Calculated properties

With r²SCAN, we obtain for Na5Dy4Si4O16F [I-4] a m_h* (ab plane) of 19 m_0 and a hole effective mass along c of 4.6 m_0. Calculations on Y2Ni4Al3 [Cmce] with r²SCAN yield a mean Bader charge on yttrium atoms of 1.60 e, a mean Bader charge on nickel atoms of -1.71 e and a mean Bader charge on aluminum atoms of 1.21 e.